Simulation summary

Calculations on MgGeN2 [R-3m] with DFT-PBEsol yield a unit cell volume (hexagonal axes) of 113.7 Å³ and a number of formula units Z of 3.
With r2SCAN+rVV10, we obtain for Ni5Ag2 [I4/mmm] a unit cell volume of 171.9 Å³, a number of atoms in the cell of 14 and a volume per atom of 12.28 Å³.
With DFT-PBE, we obtain for GaInPAs [Pmm2] a unit cell volume of 102.0 Å³ and a number of atoms in the cell of 4.
With DFT-PBE, we obtain for ZnCd2Se3 [I4/mmm] a unit cell volume (Z = 2) of 268.9 Å³.
With DFT-HSE06, we obtain for NbAlPb2O6 [Fm-3m] a unit cell volume (40 atoms) of 479.5 Å³.
Calculations on Ag3FrO2 [P-3m1] with r2SCAN+rVV10 yield a unit cell volume of 144.1 Å³, a number of formula units Z of 1 and a volume per atom of 24.02 Å³.
Calculations on SrTiO3 [R-3] with DFT-PBEsol yield a unit cell volume (hexagonal axes, 30 atoms) of 389.9 Å³.
With OFR2, we obtain for Rh2YCa [P4/mmm] a unit cell volume (4 atoms) of 78.03 Å³.
With DFT-r2SCAN, we obtain for C14 Laves phase Mn2Th [P63/mmc] a unit cell volume of 245.4 Å³, a number of atoms in the cell of 12 and a volume per atom of 20.45 Å³.
Calculations on SnSb3 [Pmm2] with DFT-PBEsol (remark: doubtful: it relaxed to a cell whose proportions differ from the given one's by over 8%) yield a unit cell volume (Z = 1) of 114.0 Å³ and a volume per atom of 28.50 Å³.
Calculations on La4Se3S5 [P1] with DFT-r2SCAN yield a unit cell volume of 292.6 Å³, a number of formula units Z of 1 and a volume per atom of 24.38 Å³.
Calculations on KAsF6 [C2/m] with DFT-HSE06 yield a unit cell volume (16 atoms) of 260.2 Å³.
Calculations on LiGaBr4 [Cmmm] with DFT (LDA) yield a unit cell volume of 285.8 Å³, a number of formula units Z of 2 and a volume per atom of 23.81 Å³.
With r2SCAN+U, we obtain for MnZnO3 [C2/m] a unit cell volume (20 atoms) of 204.6 Å³.
Calculations on Ti3SnPb2O9 [P4/mmm] with DFT-PBEsol yield a unit cell volume of 180.0 Å³ and a number of atoms in the cell of 15.
Calculations on W3Ta2 [R-3m] with AM05 yield a unit cell volume (hexagonal axes) of 242.1 Å³, a number of atoms in the cell of 15 and a volume per atom of 16.14 Å³.
Calculations on RhTi [Cmmm] with TPSS yield a unit cell volume (8 atoms) of 117.3 Å³ and a volume per atom of 14.66 Å³.
With DFT-PBE, we obtain for defect chalcopyrite In2CdTe4 a unit cell volume (14 atoms) of 521.3 Å³ and a volume per atom of 37.24 Å³.
With DFT-PBEsol, we obtain for InScSi2O7 [C2] a unit cell volume of 259.5 Å³ and a number of formula units Z of 2.
Calculations on RbNp3O9 [Pm] with DFT-r2SCAN yield a unit cell volume (Z = 1) of 230.2 Å³.
With DFT-r2SCAN, we obtain for Zn2AuTi [P4/mmm] a unit cell volume (4 atoms) of 62.16 Å³.
With DFT-PBE, we obtain for diamond cubic Si [Fd-3m] a unit cell volume (8 atoms) of 164.1 Å³.
With DFT-PBE, we obtain for Ta4HfB4C [Immm] a unit cell volume of 234.0 Å³ and a number of atoms in the cell of 20.
Calculations on Co2NaO4 [P21/m] with r2SCAN+U+rVV10 yield a unit cell volume of 148.4 Å³, a number of formula units Z of 2 and a volume per atom of 10.60 Å³.